According to DFT-r2SCAN, Fe$_5$GdSc$_4$ (space group P4/m, tetragonal) has a net magnetic moment of 0.45 μB/formula unit. At the DFT-r2SCAN level, DyRhSn (space group P$\bar{6}$2m, hexagonal) (remark: 4f moments left out) shows a net magnetic moment of 0.00 μB/formula unit.